crystal & symmetry & method & result \\
\hline
Pb$_{2}$Ta$_{2}$O$_{7}$ & #65 & r2SCAN+rVV10 & volume of the unit cell (Z = 2) 281.2 Å³ \\
Ba2NiTeO6 & R-3m & r2SCAN meta-GGA & volume of the unit cell (hexagonal axes, 60 atoms) 836.4 Å³ \\
Cs$_{2}$SrSn$_{2}$Se$_{3}$S & #8 & PET-MAD-S 1.6 (machine-learned potential) & volume of the unit cell 625.9 Å³; number of formula units Z 2 \\
InGa2PAs2 & Imm2 & GFN1-xTB (tight binding) & volume of the unit cell (12 atoms) 288.0 Å³ \\